[r2SCAN] Mg3Rh2Pt (P-3m1): free-carrier plasma energy without interband screening = 6.13 eV, minimum principal-axis bare plasma energy ħω_p,min = 5.86 eV, lowest plasmon frequency = 15.37 eV, localized surface plasmon resonance quality factor −ε1/ε2 at 633 nm = 0.56, percentage of solar radiation absorbed by an opaque slab = 33 %, daylight transmission at 10 nm thickness = 29 %
[PBE0] β-Ga2O3 (C2/m), vacancy-aluminum pair (Vac_O–Al_Ga) (remark: Al_Ga–v_O(+2) has rearranged away from the named sites): complex binding energy for Al_Ga⁰ + Vac_O²⁺ ⇌ (Al_Ga-Vac_O)²⁺ (> 0 is attractive) = 0.04 eV
[r2SCAN] Sr2NiRhSn4 (Amm2): average volume per atom = 24.2 Å3/atom
[r2SCAN+rVV10] Cs4CuKO2S (P4/mmm): calculated band gap = 1.05 eV
[r2SCAN] manganese zinc nitride (Mn2ZnN) (Cmcm), (010) face: electron work function = 3.92 eV
[r2SCAN+rVV10] Y5BTe4 (I4/m): density = 5.88 g/cm3, energy relative to the most stable decomposition products = 37 meV/atom, cohesive energy per atom = 5.18 eV per atom, density of states at the Fermi energy = 0.39 per eV per atom
[r2SCAN+U+rVV10] Br2H6N2Ni (C2/m): B/G = 1.94, longitudinal sound velocity vL = 3.44 km/s, transverse wave speed cT = 1.90 km/s, average sound speed v_avg = 2.12 km/s, Debye temperature = 277 K, amorphous limit of the lattice thermal conductivity = 0.78 W/mK
[r2SCAN] Y1.792Sc0.208O3 (Ia-3), random alloy: ΔH_mix = 11.8 meV/atom, interaction parameter of mixing Ω_mix = 0.315 eV per shared site, density = 4.93 g/cm3, unit-cell volume increase over the Vegard value = 0.0 %
[HSE06] luzonite-type InGa3P4 (P-43m), (210) surface, ending in P over 2 Ga, from the bulk band edges: surface electron affinity = 3.34 eV
[r2SCAN+rVV10] TaRuSb(110) on a HfSe3(001) substrate: work of separation = 1.29 J/m^2, minimum distance across the interface d_min = 2.55 angstrom, interfacial dipole shift = -0.346 eV
[LDA] calcium iron boride (CaFe2B2) (I4/mmm), at p = 2 GPa: density of states within about 0.2 eV of the Fermi energy = 0.729 states/eV per atom, spin polarization around the Fermi energy = -24.51 %, maximum site-projected spin moment = 0.681 μ_B
[r2SCAN+U shifted to the HSE06 gap] lutetium titanium oxide (LuTiO3) (Cc): long-wavelength refractive index = 2.40, electronic contribution to the dielectric constant = 5.76, index of refraction at 589 nm = 2.65, optical birefringence (λ → ∞) = 0.354, Δn at 589 nm = 0.632, photon energy at which the direct absorption coefficient reaches 1 μm⁻¹ = 1.75 eV
[r2SCAN] Pd3Te2 (R32): real relative permittivity (n² − k²) at 633 nm = -4.0, imaginary part of the relative permittivity at 633 nm = 16
[HSE06] Br8CsH2Pa (P-1): calculated lowest direct bandgap = 3.46 eV, calculated band gap in the presence of spin-orbit coupling = 3.24 eV, calculated minimum direct band gap with spin-orbit coupling = 3.24 eV
[PET-OMat-S (machine-learned potential)] AgNiS2 (P63/mmc), +1.5% biaxial strain in the (0001) plane: strain energy = 2.733 meV/atom, average in-plane stress (tensile positive) = 1.588 GPa
[r2SCAN] titanium niobium indium carbide (TiNbInC) (P-6m2): free-carrier plasma energy without interband screening = 2.92 eV, minimum principal-axis bare plasma energy ħω_p,min = 2.15 eV, lowest plasmon frequency = 16.24 eV, percentage of solar radiation absorbed by an opaque slab = 47 %, daylight transmission at 10 nm thickness = 22 %, width of the energy range where the principal components of Re ε differ in sign = 0.00 eV
[HSE06] hafnium titanium oxide (Hf3TiO8) (P-1), titanium-site niobium (remark: further charges may be stable): zero-phonon line (ZPL) for hole capture at q = 0 = 3.60 eV, reorganisation energy λ for hole capture by a centre of charge 0 = 0.87 eV, mean energy of the phonons coupled to hole capture by a centre of charge 0 = 83 meV, lower bound on the electron–phonon coupling strength (Huang–Rhys S) for hole capture at defect charge 0 = 10.5, classical barrier ΔEb for non-radiative hole capture in the 0 charge state = 2.13 eV, free-to-bound emission peak (radiative hole capture, initial q = 0) = 2.73 eV
[r2SCAN] NbNi6Ga intermetallic (P-6m2): ΔEf = -0.23 eV per atom
[r2SCAN] ternary skutterudite Ge3Rh2S3 (R-3): energy above the convex hull = 0.0 meV/atom, cohesive energy per atom = 4.54 eV per atom, density = 6.00 g/cm3 [measured: RhGe1.5S1.5 (alloy, skutterudite-type, ordered anions, R-3): density 6.09 g/cm³ (298 K, X-ray density)]
[r2SCAN] Ru2TaIn intermetallic (Fm-3m): density = 13.05 g/cm3, energy relative to the most stable decomposition products = -80 meV/atom, cohesive energy per atom = 6.15 eV per atom
[r2SCAN+D4] Ti2GaN (P63/mmc): average volume per atom = 12.8 Å3/atom
[PBEsol] Ba2CoCu2O2SSe (Cmmm): mean bond length at the Se site for 4-fold coordination = 2.466 angstrom
[PBEsol+U] TiTaO4 (I41md): maximum TSM electromechanical coupling k² = 0.2 %, highest transverse thin-film piezoelectric coefficient e31,f = 0.26 C/m², maximum energy harvesting figure of merit = 0.2 GPa
[r2SCAN] LaNi3In6 (Pmmn): 5s-projected electron count per In site in the occupied bands = 1.1, barycentre of the filled part of the In 5s band referenced to the Fermi energy = -5.69 eV, 5p-projected electron count per In site in the occupied bands = 2.1, barycentre of the filled part of the In 5p band referenced to the Fermi energy = -3.22 eV
[r2SCAN] Nb3Ir4Zn (P4/mmm): real relative permittivity (n² − k²) at 633 nm = 11, imaginary part of the relative permittivity at 633 nm = 26
[r2SCAN shifted to the HSE06 gap] potassium indium fluoride (K6InF12) (R-3): long-wavelength refractive index = 1.41, electronic contribution to the dielectric constant = 1.99, index of refraction at 589 nm = 1.43, optical birefringence (λ → ∞) = 0.007, Δn at 589 nm = 0.007, Abbe number = 27
[r2SCAN+rVV10 with HSE06 band edges] hexagonal Ge2Sb2Te5 (P-3m1), tellurium vacancy defect, 2d position, fractional coordinates 1/3, 2/3, 0.41 (remark: further charges may be stable): (2+/0) CTL above the VBM = 0.10 eV, (2+/0) CTL below the CBM = 0.43 eV
[r2SCAN+rVV10 shifted to the HSE06 gap] barium bismuth gold telluride (BaBiAuTe3) (P2_1/m): refractive index at 589 nm in a direction 12° from the a axis = 4.19, RI at 589 nm (along b) = 4.60, index of refraction at 589 nm for light polarized 25° from the c-axis = 4.84
[r2SCAN+U] CaFeLaO6Sb (P2_1): ΔEf = -2.62 eV per atom
[HSE06 + SOC] Ag2Al2Se3S (C2), electrons: largest ratio of power factor to scattering time at room temperature = 1.8 ×10¹⁰ W/(m K² s), largest ratio of power factor to scattering time at 600 K = 4.8 ×10¹⁰ W/(m K² s), largest ratio of power factor to scattering time at 900 K = 8.6 ×10¹⁰ W/(m K² s)
[r2SCAN] Ba3IrNaO9Ru (P6_3mc): μ_Ru = 1.31 μ_B, μ_Ir = -1.01 μ_B
[r2SCAN with HSE06 band edges] GeO5Pb3 (P2_1), oxygen-site fluorine, Wyckoff position 2a (0.12, 0.69, 0.89): zero-phonon line (ZPL) for hole capture at q = -1 = 2.60 eV, reorganisation energy λ for hole capture by a centre of charge -1 = 0.70 eV, mean energy of the phonons coupled to hole capture by a centre of charge -1 = 32 meV, lower bound on the electron–phonon coupling strength (Huang–Rhys S) for hole capture at defect charge -1 = 22.2, classical barrier ΔEb for non-radiative hole capture in the -1 charge state = 1.28 eV, free-to-bound emission peak (radiative hole capture, initial q = -1) = 1.90 eV